[r2SCAN+rVV10] In4S3 (Pnnm, No. 58), at 300 K: median mean free path of heat-carrying phonons = 19 nm, median speed of heat-carrying phonons = 1.5 km s⁻¹, median relaxation time of heat-carrying phonons = 13 ps